Within Boltzmann equation in r2SCAN+U, VSbO4 in I4_1md, tetragonal (temperature: 300, grain: 50) is found to have a mean width of the phonons, as a share of their frequency, at 300 K by the Boltzmann equation in r2SCAN+U of 0.69 % and a share of the lattice thermal conductivity that is tunnelling between modes at 300 K by the Boltzmann equation in r2SCAN+U of 1.56 %.